Simulation summary

## half-Heusler MgAuSn
r2SCAN, harmonic results
first phonon band gap edge ratio from r2SCAN (upper/lower, 1 when there is no gap): 1.08
vibrational zero-point energy at the r²SCAN level: 25.3 meV atom⁻¹
vib. entropy (298 K, r2SCAN): 117.3 J/(mol K)

## Zr$_9$C$_4$O$_2$ (No. 165)
r2SCAN meta-GGA results
ΔE$_{hull}$: 106 meV atom⁻¹
cohesive energy of the solid: 7.11 eV/atom
electronic density of states at the Fermi level N(E$_F$): 0.71 per eV per atom
Sommerfeld parameter γ from the bare DOS at E$_F$: 25.2 mJ/(mol K²)
crystal density: 6.61 g/cm3

## BiScS$_3$ (No. 160)
r2SCAN+rVV10, harmonic, at constant volume results
constant-volume heat capacity at 298 K (r2SCAN, harmonic approximation): 115.0 J/(mol K)

## Li$_4$UO$_5$ (No. 87)
r2SCAN meta-GGA results
vibrational entropy S$_{vib}$ at T = 50 K: 9 J/(mol K)
vibrational entropy S$_{vib}$ at T = 100 K: 40 J/(mol K)
vibrational entropy S$_{vib}$ at T = 200 K: 121 J/(mol K)
vibrational entropy S$_{vib}$ at T = 298 K: 192 J/(mol K)
vibrational entropy S$_{vib}$ at T = 600 K: 345 J/(mol K)
vibrational entropy S$_{vib}$ at T = 1000 K: 467 J/(mol K)